{"compound": "Rb3AgMg2Cl9", "space_group": "P-3m1", "method": "r²SCAN+rVV10", "net magnetic moment per formula unit [μB]": 1.00}